NiAs-type chromium antimonide (P6₃/mmc, no. 194); r2SCAN; principal component of the electric field gradient at the chromium site: -1.35 ×10²¹ V/m²; electric field gradient asymmetry η at the chromium nucleus: 0.01; magnitude of C_Q(Cr): 4.90 MHz; highest NQR transition frequency for Cr: 2.45 MHz; principal component of the electric field gradient at the antimony site: 7.11 ×10²¹ V/m²; electric field gradient asymmetry η at the antimony nucleus: 0.01
cubic AlP (110) grown on tetragonal InGaP₂ (100) [zincblende (110)], coincidence cell 2; HSE06 (remark: not checked against measurements); valence-band edge of AlP above that of InGaP₂: -0.81 eV; conduction-band edge of AlP above that of InGaP₂: -0.34 eV
Al₂NP (R3m, no. 160), -0.8% biaxial strain in the (10-10) plane; PBEsol+D3; elastic strain energy: 1.258 meV atom⁻¹; mean in-plane stress (negative in compression): -1.768 GPa
BaCdTe₂ (I-4m2, no. 119); SCAN+rVV10; hole conductivity effective mass (directional harmonic mean): 0.266 m_e
K2HfTe3O12 (R-3m); r²SCAN shifted to the HSE06 gap; refractive index n (λ → ∞): 1.80; optical permittivity ε_opt: 3.24; n(589 nm): 1.83; optical anisotropy Δn in the long-wavelength limit: 0.040; optical anisotropy Δn (589 nm): 0.046; V-number: 33
ordered CdTe₀.₂₅Se₀.₇₅ (Pmm2, no. 25); r²SCAN and r²SCAN+rVV10; maximum Pockels coefficient r_max: 4.95 pm/V; maximum electro-optic figure of merit n³r: 88.5 pm/V; maximum electro-optic figure of merit n³r/ε (ε along the field): 8.69 pm/V
ordered LiVSe₀.₅S₂.₅ (P1, no. 1); PBEsol (remark: doubtful: it relaxed to a cell whose proportions differ from the given one's by over 8%); aggregate compressional wave velocity V_P: 3.253 km/s; transverse acoustic velocity v_T in polycrystalline form: 1.577 km/s; elastic-constant Debye temperature T_D: 189.8 K
HgPb₃Sn₂Te₆ (Pm, no. 6), neutral Sn vacancy defect (VSn) (site 1 of 2), 24-atom cell; PBEsol; density of electronic states g(E) within roughly 0.4 eV on either side of the Fermi level: 0.418 states/eV per atom
(010)-oriented ordered Sc₀.₆Ga₀.₂Al₀.₂N surface (Imm2, no. 44), 8.8 Å film; HSE06; surface ionisation energy: 4.54 eV
CoFe₄La₂O₁₅Sr₃ (R-3m, no. 166); HSE06; largest absolute integrated magnetization in any Fe atomic sphere: 3.71 μ_B; largest absolute integrated magnetization in any Co atomic sphere: 1.78 μ_B
AgBr₆NpRb (P-31c, no. 163); r²SCAN+rVV10; electron effective mass m_n* (density of states): 6.0 m_e; effective DOS N_c (T = 300 K): 3.6e+20 cm^-3; separation between the lowest conduction band and the next one of the same spin: 0.00 eV; energy distance to the bottom of the conduction band of opposite spin: 0.64 eV; effective mass of a hole (m*_h): 8.4 m_e; hole DOS mass m_dh: 5.7 m_e
CaPdF4 (I4/mcm); r²SCAN + SOC (remark: The undoped crystal's own electrons and holes change the coefficient by 10 μV/K or more up to 10¹⁹ per cm³ at 900 K, and the second set's often at heavier doping and lower temperature too. Those values, of which some even have their sign reversed, hang on the gap, and on giving electrons and holes the same relaxation time. r2SCAN usually makes a gap too narrow. HSE06 gives these bands a gap of 3.42 eV; The holes are so heavy that they may hop rather than move in bands, which the calculation assumes); a-axis electrical conductivity per relaxation time σ/τ of the undoped material at 900 K: 0.0015 ×10¹⁸ per Ω m s; ratio of c-axis electrical conductivity to relaxation time at 900 K without doping: 0.0049 ×10¹⁸ per Ω m s
Cl₄Cs₂Yb (I4/mmm, no. 139), holes; HSE06 + SOC (remark: The holes are so heavy that they may hop rather than move in bands, which the calculation assumes); peak relaxation-time-normalized power factor at 300 K: 3.9 ×10¹⁰ W/(m K² s); peak relaxation-time-normalized power factor at 600 K: 2.7 ×10¹⁰ W/(m K² s); peak relaxation-time-normalized power factor at 900 K: 1.9 ×10¹⁰ W/(m K² s)
CdO₄Ru (P-1, no. 2); r2SCAN; maximum local magnetic moment: 0.77 μ_B; magnetisation μ_0M: 0.00 T; FM stabilisation energy against the most favourable competing order: -52 meV per magnetic atom
IrSbS (P21/c); PET-MAD-S 1.6 (machine-learned potential); lowest Γ-point phonon frequency excluding acoustic modes (imaginary reported as negative): 97.93 cm-1
Ag₅Ca₂ (Ibam, no. 72); revTPSS; heat of formation: -0.16 eV atom⁻¹
B₂O₁₆PtS₄ (P-1, no. 2); r²SCAN+rVV10; heat of formation: -1.47 eV atom⁻¹
ordered VNi₄Al₀.₅Ga₀.₅ (P-1, no. 2); r²SCAN+rVV10; density of electronic states g(E) within roughly 0.4 eV on either side of the Fermi level: 0.793 states/eV per atom
Br₃RhSr₄ (P2/c, no. 13); r²SCAN+rVV10; Rh 4d orbital occupancy per atom: 9.1; Rh 4d-band center vs. E_F (occupied states): -1.96 eV; Br 4p orbital occupancy per atom: 5.7; Br 4p-band center vs. E_F (occupied states): -6.20 eV
ordered Ta₀.₅Nb₀.₅I₃Br (C2, no. 5); rVV10 (remark: doubtful: the gap is so narrow that the bands may be inverted); electron effective mass m*: 1.20 m_e
(110)-oriented CrCsO₇P₂ surface (P2₁/c, no. 14), terminated by O over CsO and Cs; r²SCAN+U; sphere-integrated magnetic moment of the topmost chromium atoms: 2.36 μ_B
Ca3NiAl3Si2 (P-62m); r2SCAN; reflectance at a wavelength of 450 nm: 49 %; reflectance at a wavelength of 550 nm: 57 %; reflectance at a wavelength of 633 nm: 55 %; reflectance at a wavelength of 650 nm: 53 %
interface between Pt (111) and rock salt-structured SrO (001); r²SCAN+rVV10 (remark: this method failed a lab check: a work of adhesion's change between two substrates); interfacial work of separation: 1.18 J m-2; effective work of adhesion min(W_sep, 2γ_metal): 1.18 J m-2; equilibrium contact angle: 116 degrees
CuS₃Ta (Pnma, no. 62); r2SCAN; bulk-to-shear modulus ratio: 1.76; longitudinal acoustic velocity: 3.90 km/s; S-wave velocity V_S: 2.22 km/s; average speed of sound: 2.47 km/s; Debye characteristic temperature: 271 K; minimum lattice contribution to the thermal conductivity: 0.63 W/m-K